DFT results

r2SCAN+rVV10 run on tetragonal K3In5Se8 (space group P422) finished: net moment = 0.00 μB per formula unit
r2SCAN meta-GGA run on Sr6La3Cu3Ti3O20 (space group Cm) finished: magnetic moment = 0.00 μB/formula unit